AlAuZr (P-62m) was studied in DFT (r2SCAN), where its calculated energy band gap equals 0.00 eV.
Al3PdIr2Hf3 (P-62m) was studied in DFT (r2SCAN), where its asymmetry parameter η of the Hf EFG tensor equals 0.02, its main component V_zz of the EFG tensor at Pd equals 9.33 ×10²¹ V/m² and its asymmetry parameter η of the Pd EFG tensor equals 0.00.
Ag2Ba2TeSF2 (P4mm) was studied in DFT (r2SCAN), where its C11 equals 96.1 GPa, its C12 equals 26.3 GPa, its C13 equals 40.9 GPa, its C33 equals 60.2 GPa, its C44 equals 28.7 GPa and its C66 equals 17.9 GPa.
Within DFT (r2SCAN), Y6PdS4 (Cmcm) is found to have an E_form of -1.84 eV/atom.
C15 Laves phase Ir2Ce (on the r2SCAN structure) was studied in RPA, where its E_form equals -0.79 eV/atom.
Sr2FeRhO6 (Fm-3m) was studied in r2SCAN+U, where its volume-specific absorption cross-section σ_abs/V of a small sphere in H₂O (400–700 nm) equals 9.6 μm²/μm³ and its volume-specific absorption cross-section σ_abs/V of a small sphere in H₂O (700–1350 nm) equals 5.8 μm²/μm³.
Experiment gives ZnO (P63mc) a surface electron affinity of 4.5 eV. Within hybrid DFT (HSE06), the (21-30) surface plane of zinc oxide (ZnO) (top layer ZnO, then ZnO, from the bulk band edges) is found to have a surface electron affinity χ of 4.51 eV.
Within r2SCAN+rVV10, SiLaOxNy glass (Si:La = 78:22, O:N = 84:16) (remark: a learned potential made the glass) is found to have a ρ of 3.51 g/cc.